Computed values

* Mg8AgIn2 in P4/mmm: DFT (r2SCAN) width of the photon-energy range with hyperbolic dispersion 0.00 eV, avg. Im ε_inter for λ from 800 to 2500 nm 59